DFT results

As measured, unstrained Sn (β-Sn, I41/amd) has a highest zone-centre phonon of 132.5 cm⁻¹ (Γ5 mode, neutron scattering). With PET-MAD-S 1.6 (machine-learned potential), we obtain for beta-tin (I4_1/amd, #141) (+1% axial strain in the [001] direction) (remark: without LO-TO splitting) a top zone-centre optical mode of 116 cm-1. In experiments on unstrained HfS3 (P21/m), the highest zone-centre phonon is 527 cm⁻¹ (298 K, Ag mode, Raman). Calculations on monoclinic HfS3 (hafnium trisulfide) (P2_1/m, #11) (shear strain of +1.8% between the [100] and [010] directions) with HSE06+D3 (remark: without LO-TO splitting) yield a top zone-centre optical mode of 554 cm-1. Calculations on orthorhombic CaO2 (calcium peroxide) (Immm, #71) (-0.75% biaxial strain parallel to (100)) with r2SCAN (remark: without LO-TO splitting) yield a top zone-centre optical mode of 901 cm-1. With r2SCAN+U, we obtain for Fe(SeO4)F (P-1) (remark: without LO-TO splitting) a top zone-centre optical mode of 925 cm-1. With PET-OMat-S (machine-learned potential), we obtain for Ta4Nb3V (P4/mmm) (remark: without LO-TO splitting) a top zone-centre optical mode of 204 cm-1. Calculations on omega-niobium metal (P6/mmm, #191) with r2SCAN (remark: without LO-TO splitting) yield a top zone-centre optical mode of 198 cm-1. Calculations on monoclinic C2Cl2O4Pb2 (C2/m, #12) with r2SCAN (remark: without LO-TO splitting) yield a top zone-centre optical mode of 1649 cm-1. Calculations on monoclinic SScSe (C2/m, #12) with r2SCAN (remark: without LO-TO splitting) yield a top zone-centre optical mode of 312 cm-1. Calculations on Ca2Co3Au (R-3m) (+2% biaxial strain in the (10-10) plane, other dimensions held) with PBEsol (remark: without LO-TO splitting) yield a top zone-centre optical mode of 235 cm-1. With EAM (force field), we obtain for Co8Pt3 (C2/m) (remark: without LO-TO splitting) a top zone-centre optical mode of 269 cm-1. With LDA, we obtain for cubic Ag3Pt (Pm-3m, #221) (remark: without LO-TO splitting) a top zone-centre optical mode of 196 cm-1. Calculations on Co3Al2Ge2 (Immm) (-0.5% biaxial strain in the (100) plane) with PBEsol (remark: without LO-TO splitting) yield a top zone-centre optical mode of 397 cm-1. With PET-MAD-S 1.6 (machine-learned potential), we obtain for Na2SrSbH (P4/mmm) (remark: without LO-TO splitting) a top zone-centre optical mode of 815 cm-1. Calculations on orthorhombic As2B5PSb2 (Imm2, #44) with PBEsol (remark: without LO-TO splitting) yield a top zone-centre optical mode of 730 cm-1. With PET-MAD-S 1.6 (machine-learned potential), we obtain for CsKPdH2 (I4mm) (remark: without LO-TO splitting) a top zone-centre optical mode of 1639 cm-1. Calculations on SnGeO2 (P4mm) (-4.5% biaxial strain in the (001) plane, other dimensions held) with rVV10 (remark: without LO-TO splitting) yield a top zone-centre optical mode of 527 cm-1. Calculations on orthorhombic BaF4OTi (Pbcm, #57) with HSE06 (remark: without LO-TO splitting) yield a top zone-centre optical mode of 874 cm-1. Calculations on tetragonal BaGaSc (P4/nmm, #129) with PBEsol (remark: without LO-TO splitting) yield a top zone-centre optical mode of 202 cm-1. With PET-OMAD-S (machine-learned potential), we obtain for Sc3AgAl3Ge2 (P-62m) (remark: without LO-TO splitting) a top zone-centre optical mode of 331 cm-1. Calculations on trigonal MgO3Zn2 (P3m1, #156) with PET-OMAD-S (machine-learned potential) (remark: without LO-TO splitting) yield a top zone-centre optical mode of 575 cm-1. Calculations on Mg2C (Fm-3m) with PBEsol (remark: without LO-TO splitting) yield a top zone-centre optical mode of 406 cm-1. Calculations on MgNi2O4 (Cmcm) with r2SCAN+U (remark: has imaginary modes; without LO-TO splitting) yield a top zone-centre optical mode of 622 cm-1. With PET-OMat-S (machine-learned potential), we obtain for Na4Co7O16 (P21) (remark: without LO-TO splitting) a top zone-centre optical mode of 661 cm-1. Calculations on beta-lanthanum pentaborate with r2SCAN (remark: without LO-TO splitting) yield a top zone-centre optical mode of 1453 cm-1. With r2SCAN+rVV10, we obtain for monoclinic In2Se2Te (C2/m, #12) (remark: without LO-TO splitting) a top zone-centre optical mode of 226 cm-1. Calculations on tetragonal In3Pt4Sn (I4/mmm, #139) with PET-OMAD-S (machine-learned potential) (remark: without LO-TO splitting) yield a top zone-centre optical mode of 186 cm-1. Calculations on CuRhPt4Al6 (I4/mmm) with r2SCAN (remark: without LO-TO splitting) yield a top zone-centre optical mode of 346 cm-1. Calculations on YPdGa (P-62m) with PET-MAD-S 1.6 (machine-learned potential) (remark: without LO-TO splitting) yield a top zone-centre optical mode of 190 cm-1. With r2SCAN+rVV10, we obtain for SrAu2Te2 (P-3m1) (remark: without LO-TO splitting) a top zone-centre optical mode of 138 cm-1. Calculations on trigonal Ba3Se2Te (P-3m1, #164) with PET-OMat-S+D3(BJ) (machine-learned potential) (remark: without LO-TO splitting) yield a top zone-centre optical mode of 148 cm-1. Calculations on trigonal Al2O8Sr3Zr (P-3m1, #164) with r2SCAN (remark: has imaginary modes; without LO-TO splitting) yield a top zone-centre optical mode of 916 cm-1. With r2SCAN+D3(BJ), we obtain for rhombohedral N2O2Pt (R-3m, #166) (pressure: 2 GPa) (remark: without LO-TO splitting) a top zone-centre optical mode of 2424 cm-1.